DFT results

| crystal | space group | system | functional | remark | result |
|---|---|---|---|---|---|
| Na3Dy2(BO3)3 | Amm2 | - | r2SCAN | - | energy separation ΔE to the next valence band 0.15 eV |
| Hf2ZrSnS8 | Pm | two-dimensional (2D) nanosheet, 2-layer-thick film | r²SCAN+D3(BJ) | - | cleaving energy 0.33 J/m² |
| CaMg2Bi2 | P-3m1 | - | r²SCAN+rVV10 | - | E_form -0.70 eV atom⁻¹ |
| ordered SiTe0.5Se1.5 | Cm | conduction electrons | HSE06 with spin–orbit coupling | - | 900 K Seebeck coefficient when doped to 1e+18 carriers per cubic centimeter -590 uV/K; 900 K Seebeck coefficient when doped to 1e+19 carriers per cubic centimeter -393 uV/K; 900 K Seebeck coefficient when doped to 1e+20 carriers per cubic centimeter -208 uV/K; 900 K Seebeck coefficient when doped to 1e+21 carriers per cubic centimeter -88 uV/K |
| Ca2NbIr4Ge3 | P-4m2 | - | r2SCAN | - | calcium electric field gradient (Vzz) 0.42 ×10²¹ V/m²; Ca quadrupolar asymmetry parameter ηQ 0.76; Ca quadrupolar coupling constant CQ (absolute value) 0.415 MHz; highest Ca NQR frequency 0.083 MHz; Nb quadrupolar asymmetry parameter ηQ 0.00 |
| Pb(PF6)F | P-1 | - | r²SCAN+rVV10 | - | lead electric field gradient (Vzz) 29.0 ×10²¹ V/m²; Pb quadrupolar asymmetry parameter ηQ 0.60; phosphorus electric field gradient (Vzz) 0.28 ×10²¹ V/m²; P quadrupolar asymmetry parameter ηQ 0.31 |
| CaSb2O(PO4)2 | Pnma | Mössbauer hyperfine parameters of 121Sb | r2SCAN | - | site-averaged isomer shift δIS (rel. to InSb) -10.30 mm/s |
| BaAuZn2Sn | I4mm | - | HSE06 | doubtful: it includes the strain energy of another functional's geometry | E_form -0.47 eV atom⁻¹ |
| BaTa2O6 | Pbam | at 300 kelvin | r2SCAN | - | frequency at which the normalised accumulated lattice thermal conductivity for 100 nm crystallites reaches 50% 108 1/cm; frequency at which the normalised accumulated lattice thermal conductivity for 100 nm crystallites reaches 90% 362 1/cm |
| Zn7Al3 | C2/m | - | r2SCAN | - | imaginary part of the interband dielectric function at 0.5 eV 96; imaginary part of the interband dielectric function at 0.75 eV 25; imaginary part of the interband dielectric function at 1 eV 11; imaginary part of the interband dielectric function at 1.25 eV 5.9; imaginary part of the interband dielectric function at 1.5 eV 4.1; imaginary part of the interband dielectric function at 2 eV 7.0 |
| InGaAlN3 | P63mc | - | r2SCAN | - | lattice constant a 3.266 Å; lattice constant c 16.10 Å; density 5.660 g cm⁻³; mean nearest-neighbour distance 1.943 Å |
| Ba2Sr3GaAl5 | P-6m2 | - | r2SCAN | - | N_5d(EF) of Ba in states/(eV·Ba atom) 0.52; N_4d(EF) of Sr in states/(eV·Sr atom) 0.51; N_4s(EF) of Ga in states/(eV·Ga atom) 0.010; N_4p(EF) of Ga in states/(eV·Ga atom) 2.01; N_3p(EF) of Al in states/(eV·Al atom) 0.36 |
| ScZrSe2 | Imm2 | - | r2SCAN | - | 400–700 nm absorption cross section per volume of a sphere in water in the small-particle limit 15 μm²/μm³; 700–1350 nm absorption cross section per volume of a sphere in water in the small-particle limit 5.6 μm²/μm³ |
| SrMnGe3 | P6_3/mmc | - | r2SCAN | - | intraband plasma frequency 2.92 eV; vF,rms 4.64 ×10⁵ m/s; product of resistivity and mean free path 29.2 ×10⁻¹⁶ Ω m²; smallest principal plasma frequency 2.77 eV; maximum plasma energy ħω_p 3.19 eV; product of bulk resistivity and mean free path (ρ0λ) along the optimal axis 24.8 ×10⁻¹⁶ Ω m² |
| Rb4H4Te2O10·10H2O | P-1 | hole transport | r²SCAN with spin–orbit coupling | The holes are so heavy that they may hop rather than move in bands, which the calculation assumes | 600 K Seebeck coefficient when doped to 1e+18 carriers per cubic centimeter 806 uV/K; 600 K Seebeck coefficient when doped to 1e+19 carriers per cubic centimeter 608 uV/K; 600 K Seebeck coefficient when doped to 1e+20 carriers per cubic centimeter 410 uV/K; 600 K Seebeck coefficient when doped to 1e+21 carriers per cubic centimeter 212 uV/K |
| Ti3C2Ge | P63/mmc | +0.8% biaxial strain in the (0001) plane | HISS+SOC | - | density of electronic states g(E) within roughly 0.4 eV on either side of the Fermi level 0.254 states/eV per atom |
| Zr4C3As | P6_3/mmc | - | r2SCAN | - | N_4d(EF) of Zr in states/(eV·Zr atom) 0.33; N_2p(EF) of C in states/(eV·C atom) 0.078; N_4s(EF) of As in states/(eV·As atom) 0.008; N_4p(EF) of As in states/(eV·As atom) 0.25 |
| Na3NpV2Se6 | C2/m | - | r2SCAN | - | magnetization 0.34 T; spin polarisation at the Fermi level 100 % |
| Ag2HgSiTe4 | I-42m | hole transport | HSE06 with spin–orbit coupling | - | 900 K Seebeck coefficient when doped to 1e+18 carriers per cubic centimeter -43 uV/K; 900 K Seebeck coefficient when doped to 1e+19 carriers per cubic centimeter 383 uV/K; 900 K Seebeck coefficient when doped to 1e+20 carriers per cubic centimeter 236 uV/K; 900 K Seebeck coefficient when doped to 1e+21 carriers per cubic centimeter 107 uV/K |
| Nb3SBr4Cl3 | P3m1 | - | r²SCAN+rVV10 | - | Nb–S nearest-neighbor distance 2.39 Å; Nb–Cl nearest-neighbor distance 2.42 Å; Nb–Br nearest-neighbor distance 2.68 Å |
| beta-Si3N4 | - | pair made of substitutional P on the Si site and substitutional P on the Si site | HSE06 | P_Si–P_Si(-6) may not be converged; some electrons of P_Si–P_Si(-6) may be the host's own; some electrons of P_Si(-3) may be the host's own | E_bind (energy cost of separating the pair) for (P(Si)-P(Si))⁶⁻ formed from P(Si)³⁻ + P(Si)³⁻ -1.69 eV |
| Ni3Rh2Pt3 | Immm | - | r2SCAN | - | on-site magnetic moment m_Rh 0.90 Bohr magnetons |
| Si (100)–Er3Si5 interface, with Zr segregation | - | - | r²SCAN with HSE06 band edges | this method failed its lab check; 4f levels left out | electron barrier height 0.17 eV; hole barrier height 0.95 eV |
| SrCaSi | Pnma | - | r2SCAN | - | rigidity modulus 25 GPa; elastic modulus 61 GPa |